First-principles data

[r²SCAN+U] K1 Na1 Np1 O3 (space group P2_1/m): energy of formation = -2.6 eV per atom
[r2SCAN] Ca1 Ge1 O5 Zr1 (space group P-1), neutral V(O), Wyckoff 2i, x = 0.28, y = 0.37, z = 0.6, oxygen-rich growth: unrelaxed formation energy = 5.03 eV, change of net moment = 0.0 μB
[r2SCAN] Ag2 Se4 Sn1 Y1 (space group P2/m): states at the Fermi level = 0.16 per eV per atom
[HISS] Al1 As1 In4 Sb4 (space group Imm2), (1 0 0) surface, slab thickness = 9.0 Å: surface electron affinity = 3.7 eV
[PBEsol] Mg5 O2 Te3 (space group I-4m2): volume = 22 Å³ per atom
[r²SCAN+rVV10] Pr2(C2O4)3·6H2O (space group P-1): mean electron mass = 17.00 electron masses
[r2SCAN] Fe1 H1 P1 Sc1 (space group P4/nmm): mean interband ε2 from 800 to 2500 nm = 30
[r2SCAN] As4 Ca3 Si2 (space group C2/c), 300 K: frequency below which heat is carried in 100 nm grains (50%) = 71 cm-1, frequency below which heat is carried in 100 nm grains (90%) = 135 cm-1
[r2SCAN] cubic Sc2O3 (space group Ia-3), N on O's site: metastable transition level above valence band (+4/+3) = 0.55 eV, metastable transition level above valence band (+3/+2) = 0.44 eV, metastable transition level above valence band (+2/+1) = 1.09 eV, metastable transition level above valence band (+1/0) = 0.96 eV
[r2SCAN] β-BBO (barium metaborate) (remark: signs depend on the cell's orientation): electrons' part of the Pockels coefficient (r22) = 1.24 pm/V, electrons' part of the Pockels coefficient (r51) = -0.02 pm/V, electrons' part of the Pockels coefficient (r13) = -0.02 pm/V, electrons' part of the Pockels coefficient (r33) = 0.05 pm/V
[r2SCAN] Hf2 N2 O1 (space group I4/mmm): theoretical least direct gap = 2.67 eV, theoretical band gap with spin-orbit coupling = 2.36 eV
[HSE06+SOC] barium triselenide (space group P-42_1m), holes: highest power factor over relaxation time (300 K) = 23 ×10¹⁰ W/(m K² s), highest power factor over relaxation time (600 K) = 46 ×10¹⁰ W/(m K² s), highest power factor over relaxation time (900 K) = 54 ×10¹⁰ W/(m K² s)
[r2SCAN] Al6 Ca1 Ga2 (space group P4/mmm): interband ε2 (0.5 eV) = 63, interband ε2 (0.75 eV) = 47, interband ε2 (1 eV) = 50, interband ε2 (1.25 eV) = 55, interband ε2 (1.5 eV) = 47, interband ε2 (2 eV) = 40
[r2SCAN] TiNi3-type ThPd3 (space group P6_3/mmc): colour CIELAB (L*) = 75, colour CIELAB (a*) = 0.00, colour CIELAB (b*) = -1, colour CIELAB (C*) = 2
[r2SCAN] topaz (Al2SiO4F2), Al–Si exchange defect, charge: 0: energy to exchange two nearby atoms = 1.78 eV
[rev-vdW-DF2] Ge2 Se1 Te1 (space group R3m), ordered R3m structure with 55% unlike-atom pairs: volume = 27 Å³ per atom
[r2SCAN] Co1 Ir1 Mn1 V1 (space group Pmmm): states at the Fermi level = 0.48 per eV per atom
[r²SCAN+rVV10] C3H4N4O (space group P2_1/c): mean Bader basin volume (C) = 6.3 Å³, mean Bader basin volume (H) = 3.2 Å³, mean Bader basin volume (O) = 16.7 Å³, mean Bader basin volume (N) = 13.9 Å³
[r2SCAN] YPt4Au (space group F-43m): bulk modulus = 193 GPa
[r²SCAN+U] Ca2 Cl2 Ni1 O10 Te4 (space group P-1), 300 K: lattice thermal conductivity within one 100 nm grain (a) = 1.5 W/(m K), lattice thermal conductivity within one 100 nm grain (b) = 1.3 W/(m K), lattice thermal conductivity within one 100 nm grain (c) = 1.4 W/(m K)
[r2SCAN] Sillén X1 phase BaBiO2Br: mean electron mass = 0.80 electron masses
[r2SCAN] Ca1 O6 Se1 Zr1 (space group P312), ε_biax = +1.6% in the (11-20) plane: energy relative to the unstrained cell = 2.884 meV/atom, mean in-plane stress, positive in tension = 2.490 GPa
[r2SCAN] Ga8 Ni1 Y2 (space group P4/mmm): bulk modulus = 84 GPa
[r²SCAN with HSE06's shift] melt-quenched amorphous SiO2–MgO–B2O3 (73.4 mol% SiO2, 20.2 mol% MgO, 6.4 mol% B2O3) (remark: a learned potential made the glass): theoretical Tauc gap = 6.876 eV, refractive index at 633 nm = 1.509